Formula	Space group	Functional	Remark	Result
palladium chromium oxide PdCrO4	No. 65	DFT-r2SCAN	-	lattice vibrational free energy at 50 K 77 meV per atom; lattice vibrational free energy at 100 K 77 meV per atom; lattice vibrational free energy at 200 K 71 meV per atom; lattice vibrational free energy at 298 K 59 meV per atom; lattice vibrational free energy at 600 K -12 meV per atom; lattice vibrational free energy at 1000 K -160 meV per atom
TiRbSe2S	No. 2	DFT-HSE06	-	theoretical band gap 1.34 eV
amorphous SiO2–SrO–GeO2 (61 mol% SiO2, 21 mol% SrO, 18 mol% GeO2)	-	r2SCAN+rVV10	a learned potential made the glass	material density 3.131 g/cm3; E 65.248 GPa; average cation CN 4.602; mean bond distance 1.954 Å; energy of formation ΔEf -2.815 eV per atom
potassium dysprosium manganese selenide KDyMnSe3	No. 63	r2SCAN+rVV10	4f levels left out	energy above hull (E_hull) 22 meV per atom; D_calc 5.03 g/cm3; net magnetic moment excluding 4f moments 0.00 μB per formula unit